Computed values

VSe [P63/mmc] by r2SCAN → thermal expansion at 300 K (a) 9.8 ppm/K, thermal expansion at 300 K (b) 9.8 ppm/K, thermal expansion at 300 K (c) 13.5 ppm/K